Simulation summary

Y2BiSb [#166] by DFT-r2SCAN -> ρ (I ∥ a) at room temperature 26 μΩ·cm, c-axis resistivity at room temperature 26 μΩ·cm